tetragonal Co5Al4Ge in P4/mmm, no. 123, +0.5% axial strain in the [001] direction; r2SCAN; theoretical band gap E_g 0.00 eV
trigonal BaMo(PO4)2 in P-3, no. 147; HSE06; theoretical band gap E_g 1.94 eV
ScAlN2(110) [wurtzite (10-10)]/Ba3As14(010) junction; r²SCAN+rVV10 with HSE06 band edges; VBO (ScAlN2 relative to Ba3As14) -1.11 eV; CBO (ScAlN2 relative to Ba3As14) 1.34 eV
monoclinic Pb2As2O7 in C2/m, no. 12; r2SCAN; energy above hull (E_hull) 41 meV atom⁻¹; atomisation energy per atom 4.23 eV per atom; crystallographic density D_x 6.18 g/cm^3; SOC-corrected formation energy -1.322 eV per atom; vs experiment: Pb2As2O7 (phase not stated): density 6.85 g/cm³ (288 K)